Zn2CdMn3Te6 (No. 149) was studied in PBE (remark: not the ground state), where its unit cell volume equals 300.7 Å³, its number of atoms in the cell equals 12 and its volume per atom equals 25.06 Å³.